Calculated properties

trigonal Cd4S2SeTe [P3m1], -3% uniaxial strain parallel to [0001] | r2SCAN | lowest Γ-point phonon frequency excluding acoustic modes (imaginary reported as negative): 23.38 cm^-1
tetragonal Cs2SnCl2I2 [I4/mmm] | HSE06 | lowest Γ-point phonon frequency excluding acoustic modes (imaginary reported as negative): -78.54 cm^-1
trigonal Ti5NbC3 [P31m] | HSE06 | lowest Γ-point phonon frequency excluding acoustic modes (imaginary reported as negative): 186.9 cm^-1
rhombohedral Sn4SSeTe2 [R3m], +3.6% biaxial strain parallel to (11-20) | SOGGA (remark: doubtful: the cells may differ in a second way, such as a distortion that only some of them made, so their differences needn't come from the stated change) | lowest Γ-point phonon frequency excluding acoustic modes (imaginary reported as negative): 40.27 cm^-1
tetragonal Zr4Ta4Se3S [I4mm] | rVV10 | lowest Γ-point phonon frequency excluding acoustic modes (imaginary reported as negative): 64.31 cm^-1
HP-Bi2O3, -1.6% biaxial strain parallel to (10-10) | PBEsol | lowest Γ-point phonon frequency excluding acoustic modes (imaginary reported as negative): 40.26 cm^-1 | mean electronic dielectric constant ε_∞: 8.011 | directionally averaged long-wavelength refractive index: 2.830 [observed: unstrained Bi2O3 (P21/c): refractive index 2.45 (at 589 nm)]
hexagonal TlGaSSe [P63mc] | LDA | lowest Γ-point phonon frequency excluding acoustic modes (imaginary reported as negative): 14.79 cm^-1
triclinic H2ScBr5 [P1] | PET-OMat-S+D3(BJ) (machine-learned potential) | lowest Γ-point phonon frequency excluding acoustic modes (imaginary reported as negative): 46.73 cm^-1